Au1 Ga3 Nd1 (space group #107) by r2SCAN meta-GGA => cell volume (10 atoms) 199.2 Å³
Al2 P2 S1 Zn1 (space group #36) by HSEsol => unit cell volume (24 atoms) 478.3 Å³, volume per atom 19.93 Å³
Bi2 Ir1 Rh1 Zr2 (space group #122) by r2SCAN+rVV10 => unit cell volume (Z = 4) 525.1 Å³
B4 Mg1 Mn2 W1 (space group #47) by SevenNet-l3i5 (machine-learned potential) => cell volume 77.73 Å³, number of atoms in the cell 8
H1 La1 S1 Te1 (space group #6) by rev-vdW-DF2 => unit cell volume 209.4 Å³, number of atoms in the cell 8
Cu6InP3 (space group Pmm2) by r2SCAN+rVV10 => conventional cell volume 1219 Å³, number of atoms in the cell 80
UNi2Ge2 (space group I4/mmm) by HSE06 hybrid DFT => unit cell volume 160.3 Å³, number of formula units Z 2
ilmenite-type NaBiO<sub>3</sub> by r2SCAN meta-GGA => conventional cell volume (hexagonal axes, Z = 6) 428.6 Å³
Ge2 O6 Ti1 Zr1 (space group #107) by DFT (PBEsol) => conventional cell volume 264.0 Å³, number of formula units Z 2
Ca2 Ir1 Zn6 (space group #164) by LDA+SOC => volume of the unit cell (Z = 1) 149.6 Å³
Ge5 Si3 Sn2 (space group #44) by DFT-LDA => volume of the conventional unit cell 459.2 Å³, number of formula units Z 2
Nb3 O10 V1 (space group #6) by r2SCAN+D3(BJ) => unit cell volume 170.4 Å³, number of formula units Z 1, volume per atom 12.17 Å³
Ce1 F2 O1 (space group #194) by r2SCAN+rVV10 => unit cell volume (Z = 2) 95.20 Å³
Pd (space group Im-3m) by GFN1-xTB (tight binding) => volume of the conventional unit cell (2 atoms) 31.59 Å³
Co4 Cu3 Ge2 (space group #164) by DFT (PBEsol) => cell volume 100.3 Å³, number of atoms in the cell 9, volume per atom 11.15 Å³
Ir6 Rh1 V1 (space group #123) by r2SCAN meta-GGA => unit-cell volume 111.6 Å³, number of atoms in the cell 8
B3 O6 Y1 (space group #188) by r2SCAN meta-GGA => cell volume 313.0 Å³, number of formula units Z 2, volume per atom 15.65 Å³
SiCl4 (space group I-42m) by SevenNet-l3i5+D3(BJ) (machine-learned potential) => volume of the unit cell (Z = 2) 293.6 Å³
Ba1 Fe6 O11 Zn1 (space group #166) by r2SCAN+U => unit cell volume (hexagonal axes, 114 atoms) 1310 Å³, volume per atom 11.49 Å³
B2 Ga1 N2 P1 (space group #156) by r2SCAN meta-GGA => conventional cell volume (6 atoms) 58.65 Å³
Ag2GaBO4 (space group Pc) by r2SCAN meta-GGA => cell volume V (Z = 2) 181.3 Å³, volume per atom 11.33 Å³
Ba3GeO (space group Pm-3m) by rSCAN => unit cell volume (Z = 1) 157.1 Å³
C5 Hf4 Nb1 (space group #139) by DFT (PBEsol) => conventional cell volume 238.8 Å³, number of atoms in the cell 20
B2 MgY by DFT (PBE) => conventional cell volume (Z = 1) 54.97 Å³
Cu1 Li5 O4 (space group #12) by PBEsol+U+D3(BJ) => volume of the conventional unit cell (Z = 2) 184.6 Å³
Ge2AsTe (space group R-3m) by r2SCAN+rVV10 => unit cell volume (hexagonal axes) 609.4 Å³, number of atoms in the cell 24
Ca1 Fe1 La1 O6 Ta1 (space group #7) by r2SCAN+U => unit cell volume 252.0 Å³, number of atoms in the cell 20
rhombohedral V<sub>2</sub>O<sub>3</sub> by DFT-LDA (remark: doubtful) => unit-cell volume (hexagonal axes, Z = 6) 272.7 Å³
CuC5N3H4S (space group P21) by PBE+D3(BJ) => volume of the conventional unit cell 318.1 Å³, number of atoms in the cell 28, volume per atom 11.36 Å³
Al3 N2 P1 (space group #156) by HSE06 hybrid DFT => conventional cell volume (6 atoms) 79.40 Å³, volume per atom 13.23 Å³
chalcopyrite CdSnAs<sub>2</sub> by DFT (PBEsol) => volume of the unit cell 445.7 Å³, number of formula units Z 4
B1 Mn1 W1 (space group #62) by r2SCAN meta-GGA => conventional cell volume 127.6 Å³, number of atoms in the cell 12